First-principles data

r²SCAN predicts that CuTa₂O₆ (copper(II) tantalate) [Pmmm] has an electron band mass of 1.80 m_e.

r²SCAN gives Ca2Os3B5 [C2] (remark: metallic, and in good metals electrons carry most of the heat) a bulk-to-shear modulus ratio of 2.39, a compressional wave velocity of 5.49 km s⁻¹, a transverse elastic wave velocity v_t of 2.85 km s⁻¹, an average acoustic velocity of 3.19 km s⁻¹, a Debye characteristic temperature of 394 K and a glass limit of κ_lat of 1.1 W m⁻¹ K⁻¹.

r²SCAN + SOC gives Y2Ag2TeSe3 [Cm] an intrinsic thermopower at 600 K with a scattering rate proportional to the density of states of 128 uV/K and an intrinsic thermopower at 900 K with a scattering rate proportional to the density of states of 91 uV/K.

r²SCAN predicts that La2HfO5 [C2/c] has a mean on-site force constant Φ_ii of La of 199 N/m, a mean on-site force constant Φ_ii of Hf of 336 N/m and a mean on-site force constant Φ_ii of O of 159 N/m.

r²SCAN gives V2Mo3Cr [Cmmm] a V 3d projected DOS at the Fermi level (states/eV per V atom) of 0.51, a Mo 4d projected DOS at the Fermi level (states/eV per Mo atom) of 0.35 and a Cr 3d projected DOS at the Fermi level (states/eV per Cr atom) of 0.47.

r²SCAN+rVV10 gives Ca₂MgSb₂ [P2₁/c] a m_h at 12° to the (001) plane normal of 0.17 m_e, a m*_h,b of 0.83 m_e and a hole effective mass at 12° from the a axis of 0.94 m_e.

r²SCAN+rVV10 gives Ba₈AgN₂ [C2/m] an elastic stiffness C44 of 4.7 GPa, an elastic stiffness C55 of 4.7 GPa, an elastic stiffness C66 of 4.6 GPa, an elastic stiffness C15 of 0.7 GPa, an elastic stiffness C25 of 0.8 GPa and an elastic stiffness C35 of 2.0 GPa.

GGA-PBEsol gives Cu₂ZrS₃ [Cc] a crystal density of 4.514 g cm⁻³, a nearest-neighbor distance averaged over all atoms of 2.285 Å, an a of 6.529 Å, a unit-cell parameter b of 11.19 Å, a c-axis length of 6.718 Å and a lattice parameter β (conventional cell) of 109.4 °.

r²SCAN predicts that CdIn2TeSSe2 [P1] has a low-frequency dielectric constant of 10.2.

HSE predicts that TiGeSe3 [Pnma] has a calculated energy band gap of 0.59 eV.

r²SCAN gives MnPt₄Cu₃ [R-3m] a shear modulus μ of 78 GPa and a Young's modulus of elasticity of 207 GPa.

r²SCAN gives La₂NiHfS₅ [Cmc2₁] a plasma energy of 0.41 eV, a √⟨v_F²⟩ of 1.62 ×10⁵ m/s, a λ × ρ_0 of 533 ×10⁻¹⁶ Ω m², a minimum plasma frequency of 0.32 eV, a maximum Drude plasma frequency of 0.52 eV and a ρλ along the most favorable axis of 345 ×10⁻¹⁶ Ω m².

r²SCAN+rVV10 gives amorphous Zr36Hf35Al29 oxide (remark: a learned potential made the glass; this method failed its lab check; its conductivities tend to be low) a κ_AF at 600 K of 1.12 W m⁻¹ K⁻¹.

r²SCAN gives Sc₄PbC₂Bi [P-6m2] a volume per atom of 18.8 Å3/atom.

r²SCAN gives ZrCo₃B₂ [P6/mmm] a C_abs/V of a small sphere in water (400–700 nm) of 15 μm²/μm³ and a C_abs/V of a small sphere in water (700–1350 nm) of 3.6 μm²/μm³.

PBEsol+D3(BJ) gives a bismuth-on-selenium substitution (Bi_Se) (site 2 of 2) in InSbSe [Cm] (1 in 12) (remark: doubtful: it includes the strain energy of another functional's geometry) a substitution energy of 1.96 eV.

r²SCAN gives Ga₂O₃ (gallium oxide) [Pbcn] a calculated energy band gap of 3.25 eV. In the lab, Ga2O3 (monoclinic, C2/m) shows a band gap of 4.9 eV.

r²SCAN predicts that InGa₂N₃ [Cc] has a single-axis rms displacement u_rms (In, 298 K) of 0.066 Å, a single-axis rms displacement u_rms (Ga, 298 K) of 0.062 Å and a single-axis rms displacement u_rms (N, 298 K) of 0.067 Å.

r²SCAN gives Ca₂IrAu [P4/mmm] an E_form of -0.53 eV per atom.

r²SCAN predicts that ScHfSnC [P63mc] has an intensity reflection coefficient at 450 nm of 49 %, an intensity reflection coefficient at 550 nm of 53 %, an intensity reflection coefficient at 633 nm of 51 % and an intensity reflection coefficient at 650 nm of 51 %.

HSE gives La₃Y₂Ga₃O₁₂ [Ia-3d] a calculated smallest direct band-gap energy E_g,dir of 4.79 eV and a calculated energy gap including spin-orbit interaction of 4.78 eV.

r²SCAN+rVV10 predicts that InSbS₄ [P2/m] has a calculated smallest direct band-gap energy E_g,dir of 0.95 eV and a calculated energy gap including spin-orbit interaction of 0.57 eV.

r²SCAN gives CuScSnS₃ [P2₁/m] a S 3p orbital occupancy per atom of 4.8 and a S 3p-band center vs. VBM (occupied states) of -3.42 eV.

r²SCAN predicts that NiPd₅Al₂ [Pbam] has a modulus of the aluminum nuclear quadrupole coupling e²Qq/h of 2.34 MHz and a highest NQR transition frequency for Al of 0.698 MHz.